First-principles data

r2SCAN meta-GGA predicts that Sc₂GaAl₃ [R3̄m, no. 166] has a unit cell volume (hexagonal axes) of 318.4 Å³ and a number of formula units Z of 3.
SevenNet-0 (machine-learned potential) gives NaCuSn [P6₃/mmc, no. 194] (remark: doubtful: it relaxed to a cell whose proportions differ from the given one's by over 8%) a unit cell volume of 118.4 Å³ and a number of atoms in the cell of 6.
r2SCAN meta-GGA predicts that Mg₁₄HfAl [Amm2, no. 38] has a unit cell volume (Z = 2) of 697.6 Å³ and a volume per atom of 21.80 Å³.
HSE06 hybrid DFT predicts that LaBi₃O₄Cl₄ [Amm2, no. 38] has a conventional cell volume of 465.1 Å³ and a number of atoms in the cell of 24.
EAM (force field) predicts that Ni₂Fe₂CoPd₂ [Pm, no. 6] has a unit cell volume of 173.8 Å³ and a number of atoms in the cell of 14.
HSE06 hybrid DFT predicts that LaBiO₂Se [P2₁/m, no. 11] has a unit cell volume (Z = 2) of 210.6 Å³ and a volume per atom of 21.06 Å³.
r2SCAN meta-GGA predicts that K3PO4·7H2O [P21] has a volume of the unit cell of 581.7 Å³ and a number of atoms in the cell of 58.
LC-ωPBE gives tin dioxide [P4₂/nmc, no. 137] a conventional cell volume of 66.81 Å³ and a number of atoms in the cell of 6.
DFT (PBE) gives Ca₂TiSnO₆ [P4/mmm, no. 123] a unit-cell volume of 125.8 Å³ and a number of formula units Z of 1.
r2SCAN meta-GGA gives Nb₅Pd₂ [I4/mmm, no. 139] a unit cell volume of 240.1 Å³ and a number of formula units Z of 2.
r2SCAN meta-GGA gives FrGaH₄ [P4₂/nmc, no. 137] a volume of the conventional unit cell of 256.4 Å³ and a number of formula units Z of 2.
r2SCAN meta-GGA predicts that Na3Ag3HgF8 [R-3m] has a volume of the conventional unit cell (hexagonal axes, Z = 3) of 659.7 Å³ and a volume per atom of 14.66 Å³.
DFT (PBEsol) gives LuBi₃Mo₄N₁₂ [C2, no. 5] a volume of the unit cell of 608.0 Å³, a number of formula units Z of 2 and a volume per atom of 15.20 Å³.
r2SCAN+rVV10 gives KAgCl3 [R-3c] a volume of the conventional unit cell (hexagonal axes, Z = 6) of 751.2 Å³.
DFT (PBE) gives TaCoNi [Imma, no. 74] a unit cell volume (12 atoms) of 153.6 Å³.
PET-OMAD-S (machine-learned potential) gives RuPtP [F4̄3m, no. 216] a volume of the conventional unit cell (Z = 4) of 170.5 Å³.
optPBE-vdW predicts that In₄TeSe₂S [Cm, no. 8] has a conventional cell volume of 516.2 Å³ and a number of formula units Z of 2.
PET-OMat-S (machine-learned potential) predicts that In₃Al₂P₅ [R3m, no. 160] has a unit cell volume (hexagonal axes, 30 atoms) of 722.1 Å³ and a volume per atom of 24.07 Å³.
HSE06+D3 predicts that SbSeCl [P3m1, no. 156] has a unit cell volume (Z = 1) of 85.63 Å³.
DFT (PBE) predicts that HfVSi [P4/nmm, no. 129] has a unit cell volume (Z = 2) of 96.18 Å³ and a volume per atom of 16.03 Å³.
EAM (force field) gives AlCu [R-3m] a cell volume (hexagonal axes) of 77.89 Å³ and a number of atoms in the cell of 6.
r2SCAN+rVV10 gives rutile niobium dioxide a cell volume (6 atoms) of 70.32 Å³.
r2SCAN meta-GGA predicts that Ta₈O [I4/mmm, no. 139] has a unit-cell volume (18 atoms) of 301.7 Å³.
r2SCAN+rVV10 predicts that niobium oxytrichloride [P4̄2₁m, no. 113] has a unit cell volume of 455.8 Å³ and a number of formula units Z of 4.